Compound & Symmetry & Theory & Conventional cell volume [Å³] & Number of atoms in the cell \\
\hline
Mo$_3$Al & Immm, No. 71 & r2SCAN meta-GGA & 123.2 & 8 \\